DFT results

Formula & Symmetry & Method & Remark & Total spin moment [μB per formula unit] \\
\hline
sodium borohydride & P4$_{2}$/nmc, tetragonal & r2SCAN+rVV10 & - & 0.00 \\
NaAc$_{2}$RuSe$_{6}$ & Fm$\bar{3}$m, cubic & r²SCAN & not the ground state & 2.82 \\
MgMnZr$_{2}$O$_{6}$ & R3, rhombohedral & r2SCAN+U & - & 0.00 \\
HfCo$_{2}$SiC & Cmcm, orthorhombic & r²SCAN & - & 0.00 \\
LaAgO$_{2}$ & Pnma, orthorhombic & r2SCANh & - & 0.00 \\
Ti$_{5}$Sn$_{2}$H$_{8}$ & P4/mmm, tetragonal & PBEsol & - & 0.00 \\
VTc$_{2}$O$_{9}$ & Cmc2$_{1}$, orthorhombic & r2SCAN+rVV10 & - & 0.00 \\
PaNpO4 & P4/mmm & r²SCAN & - & 4.00 \\
Cu$_{3}$Mo$_{2}$O$_{8}$(OH)$_{2}$ & P$\bar{1}$, triclinic & r2SCAN+U & the magnetic order is undecided & 0.00 \\
GaTaVO$_{6}$ & P4$_{2}$nm, tetragonal & r2SCAN+U & - & 0.00 \\
MoCoPt$_{2}$ & P4/mmm, tetragonal & LDA & - & 0.64 \\
VTe4 & P4/mcc & r2SCAN+rVV10 & - & 0.00 \\
Pt$_{4}$NiPd$_{5}$Cu$_{2}$ & I4/mmm, tetragonal & PBEsol & another spin order may be lower & 2.02 \\
KBrF4 & I4/mcm & HSE06+D3 & - & 0.00 \\
Cs2RuCl5Br & I4mm & MS-PBEl & another spin order may be lower & 2.00 \\
TiCo$_{4}$Cu & F$\bar{4}$3m, cubic & PBEsol & doubtful & 3.8 \\
MgTa3H6 & P-3m1 & r²SCAN & - & 0.00 \\
Cs6Sr2Si2S8IBr & P21 & r²SCAN & - & 0.00 \\
L21 Ni$_{2}$HfAl & - & B3LYP & - & 0.00 \\
Ti4MnCu3 & P4/mmm & r²SCAN & - & 2.66 \\
Ca2AgSi & Imma & r²SCAN & - & 0.00 \\
KHoS$_{2}$ & R$\bar{3}$m, rhombohedral & HSE06 & not the ground state & 4.0 \\
K$_{4}$MnMo$_{3}$O$_{12}$ & P1, triclinic & r2SCAN+U & - & 0.00 \\
Lu$_{2}$MnO$_{4}$ & Pbca, orthorhombic & r2SCAN+U & - & 0.00 \\
SrCr$_{3}$Si & P2$_{1}$/m, monoclinic & r²SCAN & - & 0.06 \\
Ni3SO6 & R3 & rev-vdW-DF2+U & not the ground state & 6.0 \\
Th$_{4}$Co$_{3}$Sb$_{8}$ & P$\bar{4}$2m, tetragonal & r2SCAN+rVV10 & the magnetic order is undecided & 3.39 \\
TiCoGe & P$\bar{6}$2m, hexagonal & PBEsol & - & 0.00 \\
Sr2ZnAl & R3m & r2SCAN+rVV10 & the magnetic order is undecided & 0.17 \\
Sn$_{3}$Si & P$\bar{1}$, triclinic & r²SCAN & - & 0.00 \\
Ba$_{2}$CoO$_{3}$ & Immm, orthorhombic & LDA & other calculations of this phase find no net moment & 1.50 \\
Mn2Nb5 & I4/mmm & r²SCAN & another spin order may be lower & 5.54 \\